Calculated properties

Calculations on SrMn2As2 in P-3m1 with PBE+D3 yield a volume of the conventional unit cell of 107.2 Å³ and a number of atoms in the cell of 5. Calculations on tetragonal GaPt₂Zr in No. 131 with SevenNet-0 (machine-learned potential) yield a volume of the conventional unit cell (Z = 4) of 272.7 Å³. With Stillinger-Weber (force field), we obtain for monoclinic Hg₂STe₃Zn₂ in No. 6 a volume of the conventional unit cell of 226.1 Å³ and a number of formula units Z of 1. Calculations on tetragonal As₃K in No. 140 with PBEsol yield a volume of the conventional unit cell (16 atoms) of 498.4 Å³. With r²SCAN+D3(BJ), we obtain for monoclinic AlAs₂I₂Nb in No. 10 a volume of the conventional unit cell (6 atoms) of 158.7 Å³ and a volume per atom of 26.45 Å³. With r2SCAN, we obtain for NiRh4Ga3 in Pmmm a volume of the conventional unit cell of 105.9 Å³, a number of formula units Z of 1 and a volume per atom of 13.24 Å³. Calculations on orthorhombic ordered In₀.₅Ga₀.₅As in No. 31 with r2SCAN yield a volume of the conventional unit cell (8 atoms) of 203.9 Å³. With PET-OMat-S (machine-learned potential), we obtain for monoclinic CGeSiSn in No. 8 a volume of the conventional unit cell of 444.3 Å³ and a number of atoms in the cell of 24. Calculations on monoclinic Sc₆Te₅ in No. 12 with r2SCAN yield a volume of the conventional unit cell (Z = 2) of 569.1 Å³. Calculations on YNiHgGe2 in I-4m2 with WC yield a volume of the conventional unit cell (Z = 2) of 182.1 Å³ and a volume per atom of 18.21 Å³. With BEEF-vdW, we obtain for tetragonal vanadyl molybdate in No. 85 (remark: doubtful: it relaxed to a cell whose proportions differ from the given one's by over 8%) a volume of the conventional unit cell (14 atoms) of 212.3 Å³. Calculations on rhombohedral N₅Nb₂TiZr₂ in No. 166 with WC yield a volume of the conventional unit cell (hexagonal axes) of 326.3 Å³, a number of formula units Z of 3 and a volume per atom of 10.88 Å³. With r2SCAN, we obtain for rhombohedral barium manganate(V) in No. 166 a volume of the conventional unit cell (hexagonal axes) of 606.5 Å³, a number of atoms in the cell of 39 and a volume per atom of 15.55 Å³. With EAM (force field), we obtain for orthorhombic titanium trialuminide in No. 25 a volume of the conventional unit cell (Z = 1) of 67.02 Å³. Calculations on tetragonal SbScSe in No. 129 with N12 yield a volume of the conventional unit cell of 135.6 Å³ and a number of atoms in the cell of 6. Calculations on AlB2-type scandium diboride with mBEEF yield a volume of the conventional unit cell of 30.14 Å³ and a number of atoms in the cell of 3.